formula	symmetry	theory	result
Cu5AgSi	P4/mmm	optB88-vdW	unit cell volume (7 atoms) 96.77 Å³
Rb6K2Pd3Sb8	C2/m	r²SCAN+rVV10	unit cell volume 1339 Å³; number of formula units Z 2; volume per atom 35.24 Å³
CuAlCr4S8	F-43m	PET-OMat-S (machine-learned potential)	unit cell volume (56 atoms) 985.9 Å³
ZnAl2Te4 (zinc aluminum telluride)	P-42m	DFT (r2SCAN)	unit cell volume (Z = 1) 215.5 Å³; volume per atom 30.79 Å³
V3Tc3MnRu	R-3m	r²SCAN+rVV10	unit cell volume (hexagonal axes, Z = 3) 321.6 Å³; volume per atom 13.40 Å³
Cd7S3Te4	R3m	DFT (r2SCAN)	unit cell volume (hexagonal axes) 1298 Å³; number of formula units Z 3
Sr3GeN3	R-3	PET-MAD-S 1.6 (machine-learned potential)	unit cell volume (hexagonal axes, Z = 6) 792.7 Å³; volume per atom 18.87 Å³
YMo2Si2C	P4/mmm	DFT (r2SCAN)	unit cell volume 93.36 Å³; number of formula units Z 1
TaNb5In2	I4/mmm	mBEEF	unit cell volume (16 atoms) 294.9 Å³
YbH2P2O7	C2/c	DFT (r2SCAN)	unit cell volume (Z = 4) 583.7 Å³
U2Pt5In4	P-3m1	DFT (r2SCAN)	unit cell volume 234.2 Å³; number of formula units Z 1; volume per atom 21.29 Å³
SrCa2Al2O6	R-3m	r²SCAN+rVV10	unit cell volume (hexagonal axes) 1380 Å³; number of atoms in the cell 99